First-principles data

Ge, defect pair of In on a lattice site and N on a lattice site
functional: DFT-HSE06
remark: shallow levels aren't counted
maximum stable charge: 0 e
q$_{min}$ (most negative stable charge): -1 e